Calculated properties

Formula	Symmetry	Method	Result
BiYCaSe4	P2/m	HSE06	ε_inf 7.14; index of refraction (n) 2.67; birefringence Δn 0.469; sub-gap reflectivity R 0.207; electronic contribution to the polarizability 31.8 Å³ per formula unit
Y13Gd3O24	C2	r2SCAN and HSE06	second-order elastic constant C11 238 GPa; second-order elastic constant C12 111 GPa; second-order elastic constant C13 92.5 GPa; second-order elastic constant C22 219 GPa; second-order elastic constant C23 112 GPa; second-order elastic constant C33 239 GPa
SnAu3La	Cmcm	r²SCAN	L* (CIELAB colour) 83; CIELAB a* (+ red, − green) 1; b* coordinate in CIELAB colour space 6; C* 6
RhIn3Rb3O8	R-3m	HSE06	size of the largest magnetic moment inside any rhodium atomic sphere 0.64 μ_B